Computed values

compound, space group, functional, result
CuIn2S4, Imma, r²SCAN, m_h* along b 1.5 m_0; effective hole mass parallel to a 2.9 m_0; hole effective mass along the c axis 3.2 m_0
Bi2ScInO6, R3, r²SCAN, hole effective mass in the ab plane 3.6 m_0; hole effective mass along the c axis 3.1 m_0
K2CaP2O7, P2_1/c, r²SCAN, m_h* along b 3.2 m_0; m_h* (11° from a) 3.7 m_0; hole effective mass at 11° from the c* axis 12 m_0
PbOs2O2Cl6, Immm, r2SCAN+rVV10, effective hole mass parallel to a 0.14 m_0; m_h* along b 22 m_0; hole effective mass along the c axis 35 m_0
Sr4Ca3MnO8, R-3m, r2SCAN+U, hole effective mass in the ab plane 1.7 m_0; hole effective mass along the c axis 1.8 m_0
C13H8N2OTe, C2, r2SCAN+rVV10, m_h* along b 2.7 m_0; effective hole mass parallel to a 5.8 m_0
Ba4MgSi2N6, Fddd, r²SCAN, m_h* along b 1.5 m_0; effective hole mass parallel to a 1.8 m_0; hole effective mass along the c axis 4.9 m_0
NiMn15O32, R-3m, r2SCAN+U, hole effective mass in the ab plane 8.8 m_0; hole effective mass along the c axis 8.4 m_0
PbBiVO5, P-1, r²SCAN, m_h* (10° from b*) 1.5 m_0; effective hole mass parallel to a 2.4 m_0; hole effective mass at 11° from the c* axis 3.9 m_0
BaBe2(BO3)2, C2/c, r²SCAN, m_h* along b 3.8 m_0; hole effective mass at 4 degrees from the crystallographic c direction 10 m_0; effective mass of holes at 4° to the bc-plane normal 17 m_0
cesium dihydrogen phosphite (CsH2PO3), P2_1/c, r²SCAN, m_h* along b 31 m_0; hole effective mass at 21° from [101] 36 m_0
C5H8Cl3MnNO, P2_1/c, r2SCAN+rVV10, m_h* along b 2.1 m_0; hole effective mass at 14° from the c* axis 47 m_0
ScGeF7, P21/m, r²SCAN, m_h* along b 2.7 m_0; effective mass of holes at 4° to the bc-plane normal 8.9 m_0; hole effective mass at 4 degrees from the crystallographic c direction 23 m_0
Na2U3S8, C2/m, r2SCAN+rVV10, m_h* along b 0.37 m_0; hole effective mass at 11 degrees from the crystallographic c direction 33 m_0
BaS4O13, C2/c, r²SCAN, hole effective mass at 4° from the c* axis 8.1 m_0
RbBeGaBr4, P21/m, r2SCAN+rVV10, m_h* (6° from a) 0.60 m_0; hole effective mass at 6° from the c* axis 4.1 m_0; m_h* along b 5.3 m_0
PbInMoF6, P-31c, r2SCAN+U, hole effective mass in the ab plane 6.4 m_0; hole effective mass along the c axis 3.5 m_0
Y3ScS6, P2_1/m, r²SCAN, hole effective mass at 5° from [10−1] 0.35 m_0; m_h* along b 1.6 m_0; hole effective mass at 7° from [101] 2.4 m_0
Sr2YCu2FeO7, Ima2, r2SCAN+U, m_h* along b 0.34 m_0; hole effective mass along the c axis 0.49 m_0
TlFeBr5, P-1, r2SCAN+U+rVV10, hole effective mass at 18° from [110] 3.4 m_0; hole effective mass at 21° from [1−11] 6.3 m_0; hole effective mass at 16° from the c* axis 8.9 m_0
LaCrSeO6, P-31c, r2SCAN+U, hole effective mass in the ab plane 10 m_0; hole effective mass along the c axis 43 m_0
SrTb2Se4, Pnma, r2SCAN+rVV10, effective hole mass parallel to a 0.36 m_0; hole effective mass along the c axis 1.2 m_0; m_h* along b 2.0 m_0
LiAg2NbSe4, P-42m, r2SCAN+rVV10, hole effective mass in the ab plane 0.51 m_0; hole effective mass along the c axis 8.0 m_0
ordered KI0.375Br0.125Cl0.5, R-3m, r2SCAN+rVV10, hole effective mass in the ab plane 2.2 m_0
Rb3MnCl7, P4/mbm, r2SCAN+U+rVV10, hole effective mass in the ab plane 7.3 m_0; hole effective mass along the c axis 11 m_0
sillimanite (Al2SiO5), Pnma, r²SCAN, hole effective mass along the c axis 2.5 m_0; effective hole mass parallel to a 4.0 m_0; m_h* along b 4.8 m_0
La5Gd3O12, P1, r²SCAN, hole effective mass at 3° from [011] 4.1 m_0; effective mass of holes at 20° to the bc-plane normal 12 m_0; hole effective mass at 20° from [01−1] 14 m_0
Ag3TaO4, C2/c, r²SCAN, hole effective mass at 8° from the c* axis 1.0 m_0; m_h* (8° from a) 1.9 m_0; m_h* along b 8.9 m_0
bismuth tellurium iodide (BiTeI), P3m1, r2SCAN+rVV10, hole effective mass in the ab plane 0.75 m_0; hole effective mass along the c axis 0.89 m_0
Na4PbSi2Se6, C2, r2SCAN+rVV10, hole effective mass at 12° from [101] 0.61 m_0; m_h* along b 1.9 m_0; hole effective mass at 18° from [10−1] 2.5 m_0
Cs2GaH3P4O14, P2_1/c, r²SCAN, m_h* along b 6.7 m_0; hole effective mass at 24° from [101] 13 m_0; m_h* (31° from a) 24 m_0
Ca2La8Cr5Ti5O30, P-1, r2SCAN+U, m_h* (10° from a) 2.9 m_0; m_h* (11° from b*) 6.5 m_0